DFT results

1. CuNi (space group P3̄m1), 2/2 superlattice: PBEsol+DMFT Sommerfeld coefficient γ 13.764 mJ/(mol K²)
2. LaCuTe₂ (space group P2₁/c): r2SCAN+rVV10 S_vib(50 K) 29.6 J/(mol K), S_vib(100 K) 76.8 J/(mol K), S_vib(200 K) 138.8 J/(mol K), S_vib(298 K) 177.2 J/(mol K), S_vib(600 K) 246.0 J/(mol K), S_vib(1000 K) 296.8 J/(mol K)
3. AgCd₂GaS₄ (space group I4̄2m): r²SCAN S_vib(50 K) 50.4 J/(mol K), S_vib(100 K) 113.6 J/(mol K), S_vib(200 K) 213.6 J/(mol K), S_vib(298 K) 284.0 J/(mol K), S_vib(600 K) 416.8 J/(mol K), S_vib(1000 K) 517.6 J/(mol K)
4. non-crystalline In₃₂.₄Zn₄.₇W₂.₄O₆₀.₅: r2SCAN+rVV10 (remark: a learned potential made the glass) phonon entropy at 300 K 2.73 k_B per atom, vibrational zero-point energy 60.7 meV/atom